r²SCAN gives scheelite-type CaMoO4 a unit-cell volume of 311.0 Å³ and a number of formula units Z of 4.
PBEsol gives rhombohedral NbAu4 (space group R-3m) a unit-cell volume (hexagonal axes) of 255.8 Å³, a number of formula units Z of 3 and a volume per atom of 17.06 Å³.
r²SCAN gives cubic VMnCoGa (space group P-43m) a unit-cell volume of 196.6 Å³, a number of formula units Z of 4 and a volume per atom of 12.29 Å³.
PET-OMat-S (machine-learned potential) gives trigonal MgCd3Se2Te2 (space group P3m1) a unit-cell volume of 260.8 Å³ and a number of atoms in the cell of 8.
r²SCAN+U predicts that orthorhombic Sr2AlV11O22 (space group Amm2) has a unit-cell volume (72 atoms) of 760.3 Å³ and a volume per atom of 10.56 Å³.
HSE06 gives monoclinic TaNbPt2 (space group C2/m) a unit-cell volume (16 atoms) of 257.0 Å³.
PET-OMat-S (machine-learned potential) predicts that orthorhombic MgRuIn (space group Pmmm) has a unit-cell volume of 62.88 Å³ and a number of formula units Z of 1.
r²SCAN+U predicts that trigonal NaCaFeF6 (space group P-31c) has a unit-cell volume of 244.1 Å³, a number of atoms in the cell of 18 and a volume per atom of 13.56 Å³.
r²SCAN+rVV10 predicts that ErAu2 (space group I4/mmm) has a unit-cell volume of 119.2 Å³, a number of atoms in the cell of 6 and a volume per atom of 19.87 Å³.
PBEsol gives hexagonal NaBa3N (space group P63/mmc) a unit-cell volume (10 atoms) of 412.2 Å³.
PET-MAD-S 1.6 (machine-learned potential) predicts that tetragonal ZrCuSiAs (space group P4/nmm) has a unit-cell volume of 129.6 Å³ and a number of atoms in the cell of 8.
MACE-MPA-0 (machine-learned potential) gives tetragonal CaPdRuGe2 (space group I-4m2) a unit-cell volume (10 atoms) of 186.9 Å³.
PBEsol gives LaRu (space group Pm-3m) a unit-cell volume of 42.87 Å³ and a number of formula units Z of 1.
PET-MAD-S 1.6+D3(BJ) (machine-learned potential) predicts that monoclinic C6H5ClN2O2 (space group Pc) has a unit-cell volume of 687.4 Å³, a number of formula units Z of 4 and a volume per atom of 10.74 Å³.
r²SCAN+rVV10 predicts that tetragonal Ba2Ag3Se2S2 (space group I4/mmm) has a unit-cell volume of 443.2 Å³ and a number of formula units Z of 2.
PBEsol gives cubic Y3Mg (space group Pm-3m) a unit-cell volume of 115.2 Å³, a number of formula units Z of 1 and a volume per atom of 28.80 Å³.
HSE06 gives tetragonal Mg4ZnSe5 (space group I-4m2) a unit-cell volume of 512.1 Å³ and a number of formula units Z of 2.
r²SCAN predicts that calcite-type GaBO3 has a unit-cell volume (hexagonal axes, Z = 6) of 257.1 Å³ and a volume per atom of 8.570 Å³.
HSE06 predicts that monoclinic Ba2LaTaO6 (space group C2/m) has a unit-cell volume (Z = 2) of 321.5 Å³.
rev-vdW-DF2 gives monoclinic Ti2W2S5Se3 (space group Cm) a unit-cell volume (24 atoms) of 462.1 Å³ and a volume per atom of 19.26 Å³.
r²SCAN+rVV10 gives Cd5TeS4 (space group I-4) a unit-cell volume (20 atoms) of 533.8 Å³.
PBEsol predicts that orthorhombic Ga2Se3 (space group Imm2) has a unit-cell volume of 244.1 Å³ and a number of atoms in the cell of 10.
r²SCAN+U predicts that trigonal Rb2Sr2Co2O7 (space group P-31m) has a unit-cell volume (Z = 1) of 215.8 Å³.
r²SCAN gives Ir2SnB (space group P-62m) a unit-cell volume (24 atoms) of 360.2 Å³ and a volume per atom of 15.01 Å³.